First-principles data

r2SCAN meta-GGA predicts that ytterbium(II) fluoride (No. 189) has a net magnetic moment of 0.00 μB per formula unit.

r2SCAN meta-GGA gives LaNiInH2 (Amm2) a net magnetic moment of 0.00 μB per formula unit.

r2SCAN+rVV10 gives η-Ti3N2 a net magnetic moment of 0.00 μB per formula unit.

PBE+D3 predicts that PbO-type iron telluride has a net magnetic moment of 2.0 μB per formula unit.

r2SCAN+rVV10 predicts that Cs2KUSe4 (cesium potassium uranium selenide) (No. 10) has a net magnetic moment of 0.00 μB per formula unit.

r2SCAN meta-GGA gives Sc5Sn3Se (P63/mcm) a net magnetic moment of 0.00 μB per formula unit.

r2SCAN meta-GGA predicts that Li7VN4 (I-42m) has a net magnetic moment of 0.00 μB per formula unit.

r2SCAN+rVV10 gives Cs2Zn3GaSb4 (cesium zinc gallium antimonide) (No. 21) a net magnetic moment of 0.00 μB per formula unit.

r2SCAN+U gives manganese(II) fluoride (No. 137) a net magnetic moment of 0.00 μB per formula unit.

r2SCANh gives SrTiN2 (strontium titanium nitride) (No. 122) a net magnetic moment of 0.00 μB per formula unit.

DFT (PBEsol) gives CaVIrGe2 (I-4m2) (remark: another spin order may be lower) a net magnetic moment of 0.65 μB per formula unit.

r2SCAN+rVV10 gives TlSe-type TlInS2 (I4/mcm) a net magnetic moment of 0.00 μB per formula unit.